Q: What does DFT-r2SCAN give for a neutral C vacancy (VC) (site 3 of 7) in Zr$_3$Ta$_4$C$_7$ [#1] (42-atom cell, chemical potentials of the pure elements)?
A: The formation energy is 0.77 eV.

Q: What does HSE06 + SOC give for AgHg$_2$InSe$_4$ [#8]?
A: The smallest eigenvalue of the electron effective-mass tensor is 0.054 mₑ, the electron effective mass along the heaviest direction is 0.078 mₑ, the density of states effective mass for electrons is 0.054 mₑ, the N$_c$ at room temperature is 3.1e+17 cm^-3, the valence-band hole effective mass is 0.41 mₑ and the hole effective mass along the lightest direction is 0.17 mₑ.